Simulation summary

r²SCAN predicts that amorphous Zr78P22 (remark: a learned potential made the glass; this method failed its lab check) has a total thermal conductivity at 100 K of 1.71 W/mK, a total thermal conductivity at 150 K of 2.42 W/mK, a total thermal conductivity at 200 K of 3.09 W/mK, a total thermal conductivity at 250 K of 3.76 W/mK, a total thermal conductivity at 400 K of 5.79 W/mK and a total thermal conductivity at 500 K of 7.17 W/mK.

r²SCAN gives amorphous Ni68Si27W5 (remark: a learned potential made the glass; some cells are partly ordered; this method failed its lab check) a total thermal conductivity at 600 K of 11.5 W/mK.

r²SCAN gives a-Zr75Mo25 (at.%) (remark: a learned potential made the glass; this method failed its lab check) a total thermal conductivity at 100 K of 2.31 W/mK, a total thermal conductivity at 150 K of 3.28 W/mK, a total thermal conductivity at 200 K of 4.21 W/mK, a total thermal conductivity at 250 K of 5.12 W/mK, a total thermal conductivity at 400 K of 7.87 W/mK and a total thermal conductivity at 500 K of 9.72 W/mK.

r²SCAN gives a-Ca70Zr20Mg10 (at.%) (remark: a learned potential made the glass; the alloy has partly unmixed; this method failed its lab check) a total thermal conductivity at 100 K of 2.46 W/mK, a total thermal conductivity at 150 K of 3.57 W/mK, a total thermal conductivity at 200 K of 4.66 W/mK, a total thermal conductivity at 250 K of 5.75 W/mK, a total thermal conductivity at 400 K of 9.03 W/mK and a total thermal conductivity at 500 K of 11.2 W/mK.

r²SCAN gives a-Hf58Cu42 (at.%) (remark: a learned potential made the glass; this method failed its lab check) a total thermal conductivity at 600 K of 8.47 W/mK.

r²SCAN gives amorphous W61Si39 (remark: a learned potential made the glass; this method failed its lab check) a total thermal conductivity at 100 K of 1.70 W/mK, a total thermal conductivity at 150 K of 2.40 W/mK, a total thermal conductivity at 200 K of 3.09 W/mK, a total thermal conductivity at 250 K of 3.77 W/mK, a total thermal conductivity at 400 K of 5.82 W/mK and a total thermal conductivity at 500 K of 7.19 W/mK.

r²SCAN predicts that amorphous W50Zr50 (remark: a learned potential made the glass; this method failed its lab check) has a total thermal conductivity at 100 K of 2.06 W/mK, a total thermal conductivity at 150 K of 2.93 W/mK, a total thermal conductivity at 200 K of 3.78 W/mK, a total thermal conductivity at 250 K of 4.62 W/mK, a total thermal conductivity at 400 K of 7.15 W/mK and a total thermal conductivity at 500 K of 8.86 W/mK.